crystal & space group & theory & remark & result \\
\hline
Cr$_3$Si & #225 & DFT (PBE) & doubtful; another spin order may be lower & net magnetic moment 1.76 μB/formula unit \\
Sc$_4$K$_3$Te$_8$ & #194 & r2SCAN+rVV10 & - & total magnetic moment per formula unit 0.00 μB \\
Pd$_2$CuV & #119 & AM05 & another spin order may be lower & net magnetic moment 0.98 μB per formula unit \\
Rh$_5$FeMg$_4$ & #123 & HISS & - & magnetic moment 4.78 μB/formula unit \\
NbZrCs$_3$As$_4$ & #19 & r2SCAN meta-GGA & - & total magnetization 0.00 μB per formula unit \\
SmKS$_2$ & #166 & PBEsol+SOC & other calculations of this phase find no net moment & total magnetization 4.96 μB per formula unit \\
GaSiTe & #166 & HSE06+D3 & - & total magnetic moment per formula unit 0.00 μB \\
FeNb$_2$Si$_2$ & #12 & r2SCAN meta-GGA & - & magnetic moment 0.00 μB per formula unit \\